Simulation summary

Zr2PdSe6(100) (space group C2/m), 9.9 Å film | HSE06 hybrid DFT | computed band gap: 0.2 eV
B27Ni73 metallic glass | r2SCAN meta-GGA (remark: a learned potential made the glass) | density: 8.216 g/cm³ | mean coordination: 11.81 | mean bond length: 2.341 Å | formation energy: -0.129 eV/atom
LiScTiO4 (space group Imma) | r2SCAN with spin–orbit coupling | valence spin splitting: 0.00 meV | valence spin splitting coefficient α: 0.00 eV Å | conduction spin splitting: 0.00 meV | conduction spin splitting coefficient α: 0.00 eV Å
HP2-SiS2, Si vacancy defect (Vac(Si)), site 4e at 0.06 0.14 0.34 | HSE06 hybrid DFT | transition level above valence band (+2/+1): 0.81 eV | transition level below conduction band (+2/+1): 3.05 eV | transition level above valence band (+1/0): 0.86 eV | transition level below conduction band (+1/0): 3.00 eV | transition level above valence band (0/-2): 2.87 eV | transition level below conduction band (0/-2): 0.99 eV